Compound  Symmetry  Method  Remark  Result
CaLaPdGa  Amm2, #38  r²SCAN  -  mean atoms-in-molecules (AIM) charge on Ca 1.32 e; mean atoms-in-molecules (AIM) charge on La 1.31 e; mean atoms-in-molecules (AIM) charge on Pd -1.53 e; mean atoms-in-molecules (AIM) charge on Ga -1.10 e
Sm3Fe5O12  Ia-3d  HSE  4f moments left out  maximum absolute local magnetic moment on Fe (atomic-sphere integration) 4.03 μ_B
RuPd$_{12}$Pt$_3$  P4/mmm, #123  r²SCAN  -  maximum ρλ over the transport axes 10.2 ×10⁻¹⁶ Ω m²; spin polarisation of the current 33 %
NdRhO$_3$(011) [Pnma] covered by SrSn$_2$As$_2$(0001) [R$\bar{3}$m]  -  r2SCAN+rVV10  this method failed a lab check: work of separation  ideal work of separation 1.68 J/m²
Mg$_2$(AsO$_4$)F  Cc, #9  r²SCAN  -  conduction-band Fröhlich electron–phonon coupling constant 2.27; stabilisation energy of the electron polaron 161 meV; electron effective mass including polaronic renormalisation 0.72 m_e; mean polar LO phonon energy 69 meV
Na$_2$Cu$_5$Si$_4$O$_{14}$  P$\bar{1}$, #2  Meep, on r2SCAN+U with the gap of HSE06  -  WGP extinction ratio at 193 nm 6.4 dB; pass-axis transmittance of the wire grid at 193 nm 61 %
NbMn$_4$Zn  F$\bar{4}$3m, #216  r²SCAN  -  Weiss temperature θ$_W$ -1200 K
Cu$_2$ZnSnSe$_3$S  P1, #1  r2SCAN + SOC  The undoped crystal's own electrons and holes change the coefficient by 10 μV/K or more up to 10¹⁸ per cm³ at 300 K, up to 10¹⁹ at 600 K and up to 10²⁰ at 900 K, and the second set's often at heavier doping and lower temperature too. Those values, of which some even have their sign reversed, hang on the gap, and on giving electrons and holes the same relaxation time. r2SCAN usually makes a gap too narrow. HSE06 gives these bands a gap of 0.86 eV  lowest principal conductivity over scattering time at 300 K without doping 0.037 ×10¹⁸ per Ω m s; lowest principal conductivity over scattering time at 600 K without doping 0.51 ×10¹⁸ per Ω m s; lowest principal conductivity over scattering time at 900 K without doping 1.5 ×10¹⁸ per Ω m s
RhCu$_2$  I4/mmm, #139  HSE  -  mean density of states in a window of roughly ±0.2 eV centred on E$_F$ 0.607 states/eV per atom; mean Fermi speed 5.156 10⁵ m/s
single-layer MoTe$_2$ in contact with TiC(100)  -  r2SCAN+rVV10  -  unrelaxed work of separation W$_{sep}$ 0.595 J/m²; out-of-plane spacing between the 2D layer and the electrode 3.05 Å; contact work function 4.64 eV; vacuum level (VL) shift due to the added sheet -0.369 eV
K$_2$O(111) [Fm$\bar{3}$m] covered by C(0001) [P6$_3$/mmc]  -  r2SCAN+rVV10  -  d$_{min}$ (film–substrate) 3.06 Å; interface dipole barrier 2.35 eV
Ti$_3$Co$_2$Cu$_2$Sb$_4$  P$\bar{4}$m2, #115  r²SCAN  -  volume per atom 19 Å3/atom